DFT results

- TiTaCu2 (P4/mmm): PBEsol formation energy per atom 0.1 eV/atom
- monoclinic SnBrF (P2₁, No. 4): r²SCAN+rVV10 (remark: without LO-TO splitting) highest-frequency Γ mode without LO–TO splitting 331 cm⁻¹
- Ta3Mn3SiB2 (P-62m): r²SCAN atomic volume 12 Å3/atom
- tetragonal Pd₂NaSi₂ (I4/mmm, No. 139): PBEsol, quasi-harmonic to first order average linear thermal expansion coefficient at 300 K (PBEsol) 14.0 10⁻⁶/K, linear thermal expansivity α averaged from 300 K to 1000 K using the PBEsol functional 14.9 10⁻⁶/K, average Grüneisen parameter at 300 K (PBEsol) 1.75
- LiFeCoGe (F-43m), double counting: fixed, kelvin: 600: PBEsol+DMFT at 600 K with a fixed double counting, paramagnetic DMFT-calculated electronic gap of the paramagnet 0.0 eV, largest persistent on-site moment along one axis in the paramagnetic DMFT solution 2.4 Bohr magnetons, max. local √⟨m_z²⟩ (DMFT) 2.61 Bohr magnetons
- orthorhombic TiZnMgO₄ (Imma, No. 74): r²SCAN computed band gap 2.6 eV
- NaTl2LuF6 (C2/m): r²SCAN formation energy per atom -3.1 eV/atom
- Cu2GaBSe4 (I-4): the RPA on the volume (on PBEsol's orbitals) RPA equilibrium volume 19.26 Å3/atom